r²SCAN gives monoclinic potassium fluoroselenite (P2_1/m, monoclinic) a unit cell volume (Z = 2) of 183.3 Å³.

r2SCAN+rVV10 predicts that rhombohedral Pd8OsSe15 (R3, rhombohedral) has a unit cell volume (hexagonal axes) of 1426 Å³, a number of formula units Z of 3 and a volume per atom of 19.81 Å³.

PBEsol gives wurtzite indium nitride (P6_3mc, hexagonal) a cell volume V (Z = 2) of 62.00 Å³.

SevenNet-l3i5 (machine-learned potential) gives Zn4GeSiO8 (I-4) a unit cell volume of 341.7 Å³ and a number of formula units Z of 2.